Calculated properties

| Compound | Symmetry | Theory | S_vib(50 K) [J/(mol K)] | S_vib(100 K) [J/(mol K)] | S_vib(200 K) [J/(mol K)] | S_vib(298 K) [J/(mol K)] | S_vib(600 K) [J/(mol K)] | S_vib(1000 K) [J/(mol K)] | lab value |
|---|---|---|---|---|---|---|---|---|---|
| VMo₃Se₈ | P-6m2 | r2SCAN+rVV10 | 28 | 102 | 246 | 352 | 551 | 702 | - |
| Ag₃NbTe₄ | P-43m | r2SCAN+rVV10 | 72.8 | 159.2 | 277.6 | 353.6 | 490.4 | 592.0 | - |
| Sr₂MnZrS₅ | Cmc2₁ | DFT-r2SCAN | 32.4 | 98.1 | 211.5 | 291.6 | 441.9 | 555.3 | - |
| Y₂O₂(CO₃) (yttrium oxycarbonate) | Cmcm | DFT-r2SCAN | 7.2 | 32.8 | 91.2 | 140.8 | 250.4 | 343.2 | - |
| Ba₂ZnPN | P2₁/m | r2SCAN+rVV10 | 23.5 | 66.0 | 131.0 | 175.0 | 258.5 | 321.5 | - |
| half-Heusler TaFeSb | - | DFT-r2SCAN | 6.3 | 25.5 | 62.4 | 88.8 | 138.9 | 176.7 | - |
| C10H12FeN6O2PdS4 | P-1 | r2SCAN+rVV10 | 79 | 205 | 418 | 580 | 954 | 1300 | - |
| ZnGeAs₂ (zinc germanium arsenide) | P-4m2 | DFT-r2SCAN | 14.8 | 44.8 | 96.4 | 132.4 | 199.6 | 250.0 | ZnGeAs2 (I-42d): standard entropy 150.7 J/(mol K) |